First-principles data

Crystal, Symmetry, Case, Method, Remark, Result
monoclinic NaTl2ScCl6, #14, -, r2SCAN+rVV10, -, electron density of states mass 5.0 m_e; effective density of conduction states at 300 K 2.8e+20 per cm³; distance to the next conduction band 0.00 eV; hole mass 1.9 m_e; hole density of states mass 3.1 m_e; effective density of valence states at 300 K 1.4e+20 per cm³
tetragonal NbVO4, #109, -, hybrid DFT (HSE06), -, electronic permittivity 5.62; refractive index 2.37; birefringence 0.023; reflectance below the gap 0.165; electronic polarisability 9.63 Å³ per formula unit
cubic Ra2CaReO6, #225, -, DFT (r2SCAN), -, calculated band gap 0.00 eV
cubic VWMo2, #225, -, PBEsol + spin-orbit coupling, -, phonon energy below which half of the resistivity at 77 K lies 23 meV
4H-SiC covered by a-Ti0.7Ca0.3O1.7, -, -, r2SCAN with hybrid band edges, a learned potential made the glass; this method failed a lab check: barrier for electrons, electron barrier -0.303 eV
rhombohedral Pd2NiAu, #166, "(11-20)-oriented surface, slab thickness = 4.1 Å", DFT (r2SCAN), -, work function 4.79 eV
monoclinic C18H12CoN2S2, #14, -, r2SCAN+rVV10, -, elastic constant (C44) 15.7 GPa; elastic constant (C55) 4.3 GPa; elastic constant (C66) 7.1 GPa; elastic constant (C15) 0.2 GPa; elastic constant (C25) -1.0 GPa; elastic constant (C35) -1.5 GPa
monoclinic tungsten(VI) oxide, #14, (001)-oriented surface, DFT (r2SCAN), -, surface energy 1.98 J/m2